First-principles data

AuNiSb (110) (F-43m), 4.2 Å film by PBEsol+DMFT => Sommerfeld coefficient γ 7.467 mJ/(mol K²)
Mn4SiO7 (P63) by r2SCAN+U => molar heat capacity at constant volume at 50 K 28 J/(mol K), molar heat capacity at constant volume at 100 K 88 J/(mol K), molar heat capacity at constant volume at 200 K 176 J/(mol K), molar heat capacity at constant volume at 298 K 223 J/(mol K), molar heat capacity at constant volume at 600 K 274 J/(mol K), molar heat capacity at constant volume at 1000 K 289 J/(mol K)